First-principles data

compound	symmetry	functional	total moment (4f moments not included) [μB per formula unit]
BaTmCo4O7	P1	r2SCAN+U	0.00
TmCrTeO6	P-31c	r2SCAN+U	0.00